Computed values

[OFR2] Fe11Si5 [Pm-3m]: magnetic moment = 12.27 μB per formula unit